Calculated properties

double perovskite cesium sodium iron chloride was studied in LDA, where its TD-DFT optical penetration depth δ_p at λ = 30.4 nm equals 97.1 nm, its TD-DFT optical penetration depth δ_p at λ = 58.4 nm equals 10.3 nm, its R(30.4 nm) from TDDFT equals 0.34 %, its R(58.4 nm) from TDDFT equals 12.2 % and its ratio of the absorption depth at 30.4 nm to that at 58.4 nm equals 9.4. Within r2SCAN, tetragonal Ir3Pt2Be3 (P4/mmm) is found to have a TD-DFT optical penetration depth δ_p at λ = 30.4 nm of 14.7 nm, a TD-DFT optical penetration depth δ_p at λ = 58.4 nm of 4.9 nm, a R(30.4 nm) from TDDFT of 1.91 % and a R(58.4 nm) from TDDFT of 27.7 %.